Calculated properties

formula	space group	case	method	remark	result
Cu2HgTiS4	I-42m	-	DFT-r2SCAN	doubtful	hole eff. mass (directional harmonic avg.) 0.948 m_e
Rb₂HfCl₄Br₂	#87	-	DFT-r2SCAN	doubtful	hole eff. mass (directional harmonic avg.) 1.828 m_e
VTe₂H	#160	free-standing 2D crystal, 2-layer	r2SCAN+D3(BJ)	-	hole eff. mass (directional harmonic avg.) 0.356 m_e
WMoS3Se	-	sheet	optB86b-vdW	-	hole eff. mass (directional harmonic avg.) 0.509 m_e
CaPb2Te3	P-3m1	-	GLLB-SC	-	hole eff. mass (directional harmonic avg.) 0.249 m_e
SiSn	#156	(0001) biaxial strain, ε = -1.5%	DFT-PBEsol	-	hole eff. mass (directional harmonic avg.) 0.114 m_e; energy relative to the unstrained structure 5.731 meV atom⁻¹; average in-plane stress (σxx + σyy)/2 (tensile > 0) -2.295 GPa
ZrS2I2	P-1	-	r2SCAN+D3(BJ)	-	hole eff. mass (directional harmonic avg.) 1.488 m_e
ScGaAlN₃	#107	-	SCAN	-	hole eff. mass (directional harmonic avg.) 0.357 m_e
Mg2SnGe2O8	C2/m	-	DFT-r2SCAN	doubtful	hole eff. mass (directional harmonic avg.) 2.902 m_e
MgSnH6	R-3	-	DFT-r2SCAN	-	hole eff. mass (directional harmonic avg.) 1.723 m_e; G_Hill 25.54 GPa; Hill-averaged Young's modulus 55.64 GPa; c11 49.05 GPa; c12 -5.52 GPa
Ba₂SrO₃	#164	-	DFT (LDA)	-	hole eff. mass (directional harmonic avg.) 1.384 m_e; G_Hill 46.02 GPa; Hill-averaged Young's modulus 118.1 GPa; c11 146.7 GPa; c12 58.14 GPa
Hf₂GeSiO₈	#12	-	r2SCAN+rVV10	-	hole eff. mass (directional harmonic avg.) 1.749 m_e
InAl2NP2	Imm2	-	r2SCAN+D4	doubtful	hole eff. mass (directional harmonic avg.) 0.333 m_e
Na₃Mn₂BiO₆	#5	(001) biaxial strain, ε = +0.75%	DFT-r2SCAN	doubtful	hole eff. mass (directional harmonic avg.) 1.938 m_e
Ca₄MgSe₅	#166	-	DFT-r2SCAN	-	hole eff. mass (directional harmonic avg.) 0.486 m_e
MgAg₂SiS₄	#82	-	DFT-PBEsol	-	hole eff. mass (directional harmonic avg.) 1.095 m_e; G_Hill 17.78 GPa; Hill-averaged Young's modulus 49.03 GPa; c11 83.64 GPa; c12 59.72 GPa
FrRbLuInI₆	#216	-	LDA (VWN)	-	hole eff. mass (directional harmonic avg.) 0.491 m_e
Ga₃AlAsSbP₂	#25	-	HISS+SOC	doubtful	hole eff. mass (directional harmonic avg.) 0.217 m_e
PbAt2	P63mc	-	GAM	-	hole eff. mass (directional harmonic avg.) 0.565 m_e
Li4ZrS4	I-42m	-	DFT (LDA)	-	hole eff. mass (directional harmonic avg.) 1.407 m_e
InSbSSe2	P3m1	-	OFR2	-	hole eff. mass (directional harmonic avg.) 0.530 m_e; median optical transition energy 3.126 eV
Li₄BaSb₂	#166	-	DFT-PBEsol	-	hole eff. mass (directional harmonic avg.) 0.319 m_e; G_Hill 24.48 GPa; Hill-averaged Young's modulus 58.17 GPa; c11 73.37 GPa; c12 12.90 GPa